{"compound": "amorphous Co36Cu50Ta14", "method": "r2SCAN", "remark": "a learned potential made the glass", "mass per unit volume [g/cm³]": 10.542, "mean coordination number ⟨r⟩": 12.27, "average distance between bonded atoms [Å]": 2.584, "ΔE_form [eV atom⁻¹]": 0.132}